First-principles data

formula; space group; method; result
Hg2MnF6; C2/c, monoclinic; r2SCAN+U+rVV10; theoretical Eg (direct) 1.54 eV
paramelaconite (Cu4O3); -; DFT-r2SCAN; "average linear thermal expansion coefficient at 300 K 4.7 10⁻⁶/K; average linear CTE (300–1000 K) 6.2 10⁻⁶/K; mean linear CTE at 300 K (full QHA) 4.8 10⁻⁶/K; average Gruneisen parameter at 300 K 0.65; (∂P/∂T)_V at 300 K 1.8 MPa/K; ZPE-induced relative change in equilibrium volume 0.69 % of volume"